| crystal | symmetry | method | remark | result |
|---|---|---|---|---|
| NaLa₁₂Sn₂VO₂₄ | P1 | r²SCAN | - | cell volume V (Z = 1) 688.4 Å³; volume per atom 17.21 Å³ |
| MnO (manganese(II) oxide) | P4₂/mmc | GGA-PBEsol | not the ground state | cell volume V (Z = 2) 43.43 Å³; volume per atom 10.86 Å³ |